DFT results

Calculations on V4CdO10 [Amm2, no. 38] with HSE06 yield a cell volume V of 443.7 Å³ and a number of formula units Z of 2.